## NiZn2 (space group Pnma)
r2SCAN results
width of hyperbolic range: 0.00 eV
mean interband ε2 from 800 to 2500 nm: 38

## PdPt4Zn (space group P-1)
r2SCAN results
states at Fermi level with spin-orbit coupling: 1.05 per eV per atom

## Nb<sub>2</sub>MoRh<sub>9</sub> (space group P4/mmm, tetragonal)
r2SCAN results
electrons per atom (filled shells, Nb 4d): 4.0
band centre from the Fermi level (filled shells, Nb 4d): -3.39 eV
electrons per atom (filled shells, Mo 4d): 5.0
band centre from the Fermi level (filled shells, Mo 4d): -3.50 eV
electrons per atom (filled shells, Rh 4d): 8.2
band centre from the Fermi level (filled shells, Rh 4d): -3.20 eV

## Y<sub>4</sub>AuAl<sub>12</sub> (space group Im-3m, cubic)
r2SCAN results
absorption of a small sphere in water (400 to 700 nm): 11 μm²/μm³
absorption of a small sphere in water (700 to 1350 nm): 4.2 μm²/μm³

## Sn3SbO4F3 (space group R3)
HSE06+BSE results
binding energy of the lowest direct exciton: 0.794 eV
energy of the lowest bright exciton: 3.276 eV
refractive index at 589 nm with excitons: 2.292

## Y<sub>4</sub>NiSn<sub>8</sub> (space group Pmm2, orthorhombic)
r2SCAN results
interband ε2 (0.5 eV): 77
interband ε2 (0.75 eV): 48
interband ε2 (1 eV): 30
interband ε2 (1.25 eV): 26
interband ε2 (1.5 eV): 24
interband ε2 (2 eV): 20

## Y<sub>3</sub>Pd<sub>8</sub>In (space group R3m, rhombohedral)
r2SCAN results
colour CIELAB (L*): 80
colour CIELAB (a*): 0.00
colour CIELAB (b*): 2
colour CIELAB (C*): 2

## C<sub>4</sub>H<sub>7</sub>LiO<sub>2</sub> (space group P2<sub>1</sub>/c, monoclinic)
HSE06 results
electronic permittivity: 2.24
refractive index: 1.50
birefringence: 0.080
reflectance below the gap: 0.040
electronic polarisability: 8.50 Å³ per formula unit

## BaSrCeBiO<sub>6</sub> (space group P-1, triclinic)
r2SCAN results
energy above hull: 35 meV/atom
cohesive energy: 5.40 eV/atom
density: 6.78 g/cm³
formation energy with spin-orbit coupling: -2.641 eV/atom

## La<sub>2</sub>Au<sub>15</sub>Sn<sub>2</sub> (space group R-3m, rhombohedral)
r2SCAN results
nearest neighbours (Au–Au): 2.73 Å
nearest neighbours (Sn–Sn): 2.85 Å
nearest neighbours (La–Au): 3.33 Å

## La<sub>3</sub>Au<sub>3</sub>Bi<sub>4</sub> (space group I-43d, cubic), bismuth self-interstitial (Bi<sub>i</sub>), under the most favorable growth conditions for the defect
r²SCAN+rVV10 with HSE06 band edges results
formation energy with Fermi level in mid gap: 3.06 eV

## CeCd<sub>3</sub> (space group Fm-3m, cubic)
r2SCAN results
electrons per atom (filled shells, Ce 5d): 3.2
band centre from the Fermi level (filled shells, Ce 5d): -2.04 eV
electrons per atom (filled shells, Ce 4f): 1.2
band centre from the Fermi level (filled shells, Ce 4f): -0.62 eV
electrons per atom (filled shells, Cd 4d): 9.9
band centre from the Fermi level (filled shells, Cd 4d): -9.23 eV